DFT results

Formula, Symmetry, Case, Functional, Remark, Result, experiment
danburite (CaSi2B2O8), -, -, DFT-HSE06, -, theoretical electronic band gap 7.7 eV, -
Cs2CeCl6, Fm-3m, -, r2SCAN+rVV10, -, density 3.55 g cm⁻³; decomposition energy (negative if stable) 8 meV atom⁻¹; crystal binding energy relative to isolated atoms 3.95 eV per atom, -
TaOsSb, F-43m, -, PET-OMAD, -, (∂P/∂T)_V at 300 K (MLIP) 3.17 MPa/K, -
FePtNi, P3m1, +3% biaxial strain in the (0001) plane, DFT-PBEsol, -, net magnetization 1.3 μB per atom, -
Cs2ZrSe3, Cmcm, -, DFT-PBE, -, ΔE_f -1.4 eV per atom, -
Cu3Co3O8, Imm2, -, DFT-r2SCAN, -, ΔE_f -1.0 eV per atom, -
PbF4, I4/mmm, -, r2SCANh, -, ΔE_f -2.0 eV per atom, "formation enthalpy = -222.3 kcal/mol (single crystal, 298 K)"
KMnO4, R-3m, -, DFT-r2SCAN, -, density 2.45 g cm⁻³; crystal binding energy relative to isolated atoms 4.06 eV per atom, "KMnO4 (Pnma): cohesive energy = 2203.8 kJ/mol (enthalpy of atomisation at 298.15 K); KMnO4 (orthorhombic, Pnma): density = 2703 kg/m³ (298 K)"
ZrReSi, P-62m, -, DFT-r2SCAN, -, shear elastic modulus 138.7 GPa; modulus of elasticity 344 GPa, -
NbPd2, Immm, -, DFT-PBEsol, -, density 11.11 g cm⁻³; average nearest-neighbor distance 2.776 Å; unit cell dimension a 2.799 Å; b 3.916 Å; unit-cell parameter c 8.340 Å; mean Nb-site bond distance (CN = 12) 2.782 Å, -
antifluorite K2Se, Fm-3m, -, GLLB-SC, doubtful, harmonic average of the effective mass of holes over crystal directions 3.927 mₑ, -
NiAuTe2, P-3m1, no spin, DFT-r2SCAN, -, shear elastic modulus 15 GPa; modulus of elasticity 42 GPa, -
InPaO4, R-3m, -, DFT-r2SCAN, -, clamped-ion dielectric permittivity ε(∞) 5.44; lowest optical phonon frequency at Γ 98 cm^-1; maximum phonon frequency ω_max at Γ (with NAC) 603 cm^-1; mean infrared-active phonon frequency 228 cm^-1, -
YbNiC2, Amm2, -, DFT-r2SCAN, -, density 8.91 g cm⁻³; decomposition energy (negative if stable) -94 meV atom⁻¹; crystal binding energy relative to isolated atoms 5.84 eV per atom; DOS at the Fermi level 1.19 per eV per atom, -
InOBr, Pmmn, "sheet, 1 layer", PET-OMat-S+D3(BJ) (machine-learned potential), -, energy of cleavage 0.2 J/m², -
K4Po3, R-3m, -, DFT-HSE06, -, theoretical electronic band gap 1.5 eV, -